First-principles data

According to GW (G0W0@HSE06), alpha-MgH2 (start: HSE06) has a calculated band gap of 6.54 eV.